First-principles data

PET-MAD-S 1.6 (machine-learned potential) gives Mg2TiSiO6 (R3, No. 146) a volume of the conventional unit cell (hexagonal axes) of 283.4 Å³ and a number of formula units Z of 3.
r2SCAN+rVV10 predicts that Ca2Ag (I4/mcm, No. 140) has a volume of the conventional unit cell of 366.0 Å³, a number of formula units Z of 4 and a volume per atom of 30.50 Å³.
GGA-PBEsol gives carbon dioxide (CO2) (P4_2/mnm, No. 136) a volume of the conventional unit cell of 53.79 Å³ and a number of atoms in the cell of 6.
r²SCAN gives YPd2Be3 (Amm2) a volume of the conventional unit cell (12 atoms) of 167.5 Å³ and a volume per atom of 13.96 Å³.